{"compound": "zirconium titanium selenide Zr2TiSe6", "space_group": "C2/m", "method": "HSE06", "remark": "doubtful: it includes the strain energy of another functional's geometry", "ΔH_f [eV atom⁻¹]": -1.43}
{"compound": "gallium aluminum chromium sulfide GaAl2CrS6", "space_group": "C2/c", "method": "r2SCAN shifted to the HSE06 gap", "refractive index in the long-wavelength limit": 2.56, "high-frequency dielectric constant": 6.57, "refractive index at 589 nm": 2.78, "optical anisotropy Δn in the long-wavelength limit": 0.070, "birefringence at 589 nm": 0.077, "energy at which direct absorption first reaches 1 per micrometre [eV]": 2.45}
{"compound": "Y3AuAl3", "space_group": "C2/m", "method": "r²SCAN", "nearest-neighbour Au–Al distance [Å]": 2.57, "nearest-neighbour spacing d(Al–Al) [Å]": 2.61, "nearest-neighbour Y–Al distance [Å]": 3.09}
{"compound": "TiVAl2", "space_group": "I4/mmm", "method": "r²SCAN", "principal EFG component V_zz at the Ti site [×10²¹ V/m²]": 3.36, "electric field gradient asymmetry η at the titanium nucleus": 0.00, "Ti quadrupolar coupling constant C_Q (absolute value) [MHz]": 20.1, "highest NQR transition frequency for Ti [MHz]": 4.30, "principal EFG component V_zz at the V site [×10²¹ V/m²]": 1.44, "electric field gradient asymmetry η at the vanadium nucleus": 0.00}